We ran r2SCAN on InVO4 (F-43m) and found that its lowest optical phonon frequency at Γ (imaginary shown as negative) is -56.04 1/cm.

We ran PET-MAD-S 1.6 (machine-learned potential) on RhLi2Ga (P4/mmm) and found that its lowest optical phonon frequency at Γ (imaginary shown as negative) is 154.5 1/cm.

We ran PET-OMat-S (machine-learned potential) on NiAgIr6 (P4/mmm) and found that its lowest optical phonon frequency at Γ (imaginary shown as negative) is 77.89 1/cm.

We ran PBEsol on BaWSe4 (I41/amd) (ε_biax = -2% in the (001) plane) and found that its lowest optical phonon frequency at Γ (imaginary shown as negative) is -32.63 1/cm.

When Al2Pd3Zn (P4/mmm) (in the Mg2Pd3Zn lattice) is calculated with MACE-MPA-0 (machine-learned potential) (remark: doubtful: it relaxed to a cell whose proportions differ from the given one's by over 8%), the lowest optical phonon frequency at Γ (imaginary shown as negative) is 62.59 1/cm.

We ran MACE-MPA-0 (machine-learned potential) on YRe2Ga2C (P4/mmm) and found that its lowest optical phonon frequency at Γ (imaginary shown as negative) is 50.63 1/cm.

We ran PET-OMat-S (machine-learned potential) on Cs2SnH6 (Fm-3m) and found that its lowest optical phonon frequency at Γ (imaginary shown as negative) is 52.35 1/cm.

When C23H25NO4 (P-1) (at 2 GPa) is calculated with r2SCAN+D3(BJ), the lowest optical phonon frequency at Γ (imaginary shown as negative) is 47.15 1/cm.

We ran r2SCAN+D3(BJ) on black P (ε_[100] = -1.5%, uniaxial) and found that its lowest optical phonon frequency at Γ (imaginary shown as negative) is 135.8 1/cm.

When beta-MoB (Cmcm) is calculated with optB88-vdW, the lowest optical phonon frequency at Γ (imaginary shown as negative) is 186.0 1/cm.

When NbAsP (C2/m) (+3.6% shear strain between [001] and [010]) is calculated with PBEsol, the lowest optical phonon frequency at Γ (imaginary shown as negative) is 139.6 1/cm.

When ordered AlSb0.6As0.4 (C2) is calculated with MACE-MPA-0+D3(BJ) (machine-learned potential), the lowest optical phonon frequency at Γ (imaginary shown as negative) is 86.41 1/cm.

When Rh6ZnGaSn4 (P6/mmm) is calculated with MACE-MPA-0 (machine-learned potential), the lowest optical phonon frequency at Γ (imaginary shown as negative) is -82.72 1/cm.

When MgScZn4 (Pmmm) is calculated with r2SCAN, the lowest optical phonon frequency at Γ (imaginary shown as negative) is 81.69 1/cm.

When LaTi2PdAu (I4mm) is calculated with r2SCAN, the lowest optical phonon frequency at Γ (imaginary shown as negative) is 94.17 1/cm.

We ran HSE06 on Cd2SnGeP4 (I-4) (+3.6% biaxial (100) strain at constant perpendicular cell length) and found that its lowest optical phonon frequency at Γ (imaginary shown as negative) is 66.80 1/cm.

We ran HISS on ZrNiCuAl (F-43m) and found that its lowest optical phonon frequency at Γ (imaginary shown as negative) is 120.3 1/cm.

When In7P2As2Sb3 (R3m) (ε_[0001] = -1.2%, uniaxial) is calculated with r2SCAN, the lowest optical phonon frequency at Γ (imaginary shown as negative) is 22.84 1/cm.

We ran SevenNet-l3i5 (machine-learned potential) on Na2Se5 (C2/m) (in the Na2Te5 lattice) and found that its lowest optical phonon frequency at Γ (imaginary shown as negative) is -105.7 1/cm.

When TiTaHfAl5 (P4/mmm) is calculated with PET-OMat-S (machine-learned potential), the lowest optical phonon frequency at Γ (imaginary shown as negative) is 102.9 1/cm.

We ran PBEsol on MgZnO2 (P-6m2) (+1.6% uniaxial strain along [1-100]) and found that its lowest optical phonon frequency at Γ (imaginary shown as negative) is 196.1 1/cm, its lattice thermal conductivity (κ_xx + κ_yy + κ_zz)/3 at room temperature is 25.57 W m⁻¹ K⁻¹, its κ_L perpendicular to c at room temperature is 21.92 W m⁻¹ K⁻¹, its lattice thermal conductivity in the c direction at room temperature is 32.89 W m⁻¹ K⁻¹ and its mean phonon thermal conductivity κ_ph at room temperature, excluding phonon-isotope scattering is 26.51 W m⁻¹ K⁻¹.

When Ca3ZnO4 (Pm) is calculated with MACE-MPA-0 (machine-learned potential), the lowest optical phonon frequency at Γ (imaginary shown as negative) is 71.49 1/cm.

We ran r2SCAN on CrB-type TaB and found that its lowest optical phonon frequency at Γ (imaginary shown as negative) is 169.1 1/cm.

We ran LDA on C3S2 (Cmce) (under 1 GPa pressure) and found that its lowest optical phonon frequency at Γ (imaginary shown as negative) is 42.15 1/cm.

When Ca3La2 (R-3m) (under 8 GPa pressure) is calculated with PBEsol, the lowest optical phonon frequency at Γ (imaginary shown as negative) is 27.64 1/cm.

We ran r2SCAN+D3(BJ) on HfSnS2Se2 (Cm) (ε_[001] = -1.5%, uniaxial) and found that its lowest optical phonon frequency at Γ (imaginary shown as negative) is 51.88 1/cm.

We ran r2SCAN on BaIrSiO6 (P312) (ε_[11-20] = -2%, uniaxial) and found that its lowest optical phonon frequency at Γ (imaginary shown as negative) is 84.78 1/cm.

We ran MACE-MPA-0 (machine-learned potential) on Sr2IrCuN2 (Pmmm) (in the Ca2IrCuN2 lattice) and found that its lowest optical phonon frequency at Γ (imaginary shown as negative) is 67.96 1/cm.

We ran LDA on Ag2PbCdCl6 (R3) and found that its lowest optical phonon frequency at Γ (imaginary shown as negative) is 37.44 1/cm.

When Ba2CaWO6 (C2/m) (ε_[001] = +2%, uniaxial) is calculated with PBEsol, the lowest optical phonon frequency at Γ (imaginary shown as negative) is 44.08 1/cm, the ε_∞ (isotropic average) is 4.578 and the directionally averaged long-wavelength refractive index is 2.140.

When CsScCdCl6 (P312) is calculated with PBEsol, the lowest optical phonon frequency at Γ (imaginary shown as negative) is 41.97 1/cm, the ε_∞ (isotropic average) is 2.853, the directionally averaged long-wavelength refractive index is 1.689 and the birefringence n_∥ − n_⊥ relative to the optic axis is -0.127.

We ran HSE06 on Rb2SnF2Cl4 (C2/m) and found that its lowest optical phonon frequency at Γ (imaginary shown as negative) is -39.18 1/cm.